{"formula": "monoclinic SrYAuS3", "sg": "#12", "xc": "DFT (PBEsol)", "cell volume (24 atoms) [Å³]": 535.2}
{"formula": "defect chalcopyrite cadmium aluminum selenide", "sg": "#82", "xc": "r2SCAN meta-GGA", "volume of the unit cell [Å³]": 364.6, "number of formula units Z": 2}
{"formula": "rhombohedral CaMg2WO6", "sg": "#146", "xc": "r2SCAN meta-GGA", "volume of the unit cell (hexagonal axes, 30 atoms) [Å³]": 344.7}
{"formula": "orthorhombic Pb4SeTe3", "sg": "#65", "xc": "DFT-LDA", "volume of the unit cell (16 atoms) [Å³]": 496.0}
{"formula": "orthorhombic TiV2Si6", "sg": "#21", "xc": "r2SCAN meta-GGA", "unit cell volume (18 atoms) [Å³]": 233.3, "volume per atom [Å³]": 12.96}
{"formula": "omega-phase titanium", "xc": "PET-OMAD-S (machine-learned potential)", "unit-cell volume (3 atoms) [Å³]": 49.36}
{"formula": "Na6CrNi5O12", "sg": "P-1", "xc": "PBE+U", "cell volume V (Z = 1) [Å³]": 247.9, "volume per atom [Å³]": 10.33}
{"formula": "A-site-ordered perovskite BiCu3Mn4O12", "xc": "r2SCAN meta-GGA", "unit cell volume (Z = 2) [Å³]": 385.2, "volume per atom [Å³]": 9.630}
{"formula": "trigonal ThScZn2Ga2", "sg": "#164", "xc": "r2SCAN meta-GGA", "volume of the conventional unit cell (6 atoms) [Å³]": 116.5, "volume per atom [Å³]": 19.42}
{"formula": "Mo3WO12", "sg": "P1", "xc": "BEEF-vdW", "cell volume [Å³]": 226.8, "number of formula units Z": 1}
{"formula": "orthorhombic SmV2Fe5Co5", "sg": "#44", "xc": "DFT (PBE)", "cell volume [Å³]": 331.0, "number of formula units Z": 2}
{"formula": "trigonal Zr2N2Se", "sg": "#164", "xc": "r2SCAN meta-GGA", "unit cell volume [Å³]": 76.75, "number of formula units Z": 1}